Calculated properties

LiMgPdSn-type VFeCoAl was studied in r2SCAN, where its free-carrier plasma energy without interband screening equals 3.47 eV, its lowest plasmon energy equals 18.16 eV, its solar absorptivity of the opaque material equals 43 %, its VLT (10 nm film) equals 12 % and its average interband ε₂ between 800 and 2500 nm equals 23.

Within r2SCAN, SrMgPdCu [#160] is found to have a free-carrier plasma energy without interband screening of 5.07 eV, a lowest principal unscreened plasma frequency of 3.81 eV, a lowest plasmon energy of 6.72 eV, a −ε1/ε2 at 633 nm of 1.4 and a solar absorptivity of the opaque material of 32 %.

Within r2SCAN, Mg₃Rh₂In₂ [#166] is found to have a free-carrier plasma energy without interband screening of 5.20 eV, a lowest principal unscreened plasma frequency of 3.61 eV, a lowest plasmon energy of 12.82 eV, a −ε1/ε2 at 633 nm of 0.08, a solar absorptivity of the opaque material of 41 % and a VLT (10 nm film) of 34 %.

Within r2SCAN, LaSc₂Mg [#99] is found to have a free-carrier plasma energy without interband screening of 2.88 eV, a lowest principal unscreened plasma frequency of 1.67 eV, a lowest plasmon energy of 11.42 eV, a −ε1/ε2 at 633 nm of 0.48, a solar absorptivity of the opaque material of 36 % and a VLT (10 nm film) of 27 %.

SrAu₉Zn₃ [#12] was studied in r2SCAN, where its free-carrier plasma energy without interband screening equals 5.72 eV, its lowest principal unscreened plasma frequency equals 5.32 eV, its −ε1/ε2 at 633 nm equals 1.1, its solar absorptivity of the opaque material equals 25 %, its VLT (10 nm film) equals 31 % and its width of the hyperbolic region equals 0.00 eV.

Within r2SCAN, Ta3Rh3Pd2 [Pmmm] is found to have a free-carrier plasma energy without interband screening of 4.44 eV, a lowest principal unscreened plasma frequency of 3.53 eV, a lowest plasmon energy of 10.04 eV, a solar absorptivity of the opaque material of 37 %, a VLT (10 nm film) of 13 % and a width of the hyperbolic region of 0.00 eV.

PtAu₂In₂Bi₂ [#12] was studied in r²SCAN+rVV10, where its free-carrier plasma energy without interband screening equals 5.15 eV, its lowest principal unscreened plasma frequency equals 4.24 eV, its lowest plasmon energy equals 10.44 eV, its −ε1/ε2 at 633 nm equals 0.41, its solar absorptivity of the opaque material equals 31 % and its VLT (10 nm film) equals 17 %.

Within r2SCAN, Zr6ZnTe2 [P-62m] is found to have a free-carrier plasma energy without interband screening of 2.02 eV, a lowest principal unscreened plasma frequency of 1.80 eV, a lowest plasmon energy of 17.36 eV, a solar absorptivity of the opaque material of 43 %, a VLT (10 nm film) of 23 % and a width of the hyperbolic region of 0.00 eV.

Ti₃Co₄Sn [#123] was studied in r2SCAN, where its free-carrier plasma energy without interband screening equals 2.79 eV, its lowest principal unscreened plasma frequency equals 2.61 eV, its lowest plasmon energy equals 15.46 eV, its solar absorptivity of the opaque material equals 49 %, its VLT (10 nm film) equals 14 % and its width of the hyperbolic region equals 0.00 eV.

Within r2SCAN, NiPdTe₃ [#36] is found to have a free-carrier plasma energy without interband screening of 3.39 eV, a lowest principal unscreened plasma frequency of 2.75 eV, a lowest plasmon energy of 17.65 eV, a −ε1/ε2 at 633 nm of 0.50, a solar absorptivity of the opaque material of 35 % and a VLT (10 nm film) of 28 %.

Within r2SCAN, Nb₂NiRh₂ [#12] is found to have a free-carrier plasma energy without interband screening of 4.39 eV, a lowest principal unscreened plasma frequency of 4.12 eV, a lowest plasmon energy of 11.28 eV, a −ε1/ε2 at 633 nm of 0.01, a solar absorptivity of the opaque material of 36 % and a VLT (10 nm film) of 15 %.

Within r2SCAN, BaTa₅O₈ [#83] is found to have a free-carrier plasma energy without interband screening of 2.42 eV, a lowest principal unscreened plasma frequency of 2.11 eV, a lowest plasmon energy of 0.82 eV, an interband absorption onset energy of 0.82 eV, an optical transparency window width ΔE above the plasmon of 0.01 eV and a solar absorptivity of the opaque material of 69 %.

UNi₄Al [#216] was studied in r2SCAN, where its free-carrier plasma energy without interband screening equals 2.82 eV, its lowest plasmon energy equals 16.02 eV, its solar absorptivity of the opaque material equals 42 %, its VLT (10 nm film) equals 19 % and its average interband ε₂ between 800 and 2500 nm equals 42.

Ti₅Ru₆Sn [#71] was studied in r2SCAN, where its free-carrier plasma energy without interband screening equals 1.61 eV, its lowest principal unscreened plasma frequency equals 1.38 eV, its lowest plasmon energy equals 14.85 eV, its solar absorptivity of the opaque material equals 43 %, its VLT (10 nm film) equals 10 % and its width of the hyperbolic region equals 0.00 eV.

ThCoSi₃ [#107] was studied in r2SCAN, where its free-carrier plasma energy without interband screening equals 3.74 eV, its lowest principal unscreened plasma frequency equals 2.57 eV, its lowest plasmon energy equals 17.11 eV, its solar absorptivity of the opaque material equals 44 %, its VLT (10 nm film) equals 17 % and its width of the hyperbolic region equals 0.00 eV.

Within r2SCAN, LiMgPdSn-type MnFeCoGa is found to have a free-carrier plasma energy without interband screening of 2.09 eV, a lowest plasmon energy of 15.78 eV, a solar absorptivity of the opaque material of 44 %, a VLT (10 nm film) of 17 % and an average interband ε₂ between 800 and 2500 nm of 37.

Within r2SCAN, Ta2RhAl3 [P63/mmc] is found to have a free-carrier plasma energy without interband screening of 3.31 eV, a lowest principal unscreened plasma frequency of 2.87 eV, a solar absorptivity of the opaque material of 44 %, a VLT (10 nm film) of 25 % and an average interband ε₂ between 800 and 2500 nm of 36.

Hf₄Sn₂CN [#164] was studied in r2SCAN, where its free-carrier plasma energy without interband screening equals 5.25 eV, its lowest principal unscreened plasma frequency equals 2.99 eV, its lowest plasmon energy equals 16.90 eV, its solar absorptivity of the opaque material equals 42 %, its VLT (10 nm film) equals 27 % and its width of the hyperbolic region equals 0.00 eV.

Within r2SCAN, Y₅In₂As [#140] is found to have a free-carrier plasma energy without interband screening of 1.87 eV, a lowest principal unscreened plasma frequency of 1.81 eV, a lowest plasmon energy of 13.24 eV, a −ε1/ε2 at 633 nm of 0.17, a solar absorptivity of the opaque material of 49 % and a VLT (10 nm film) of 33 %.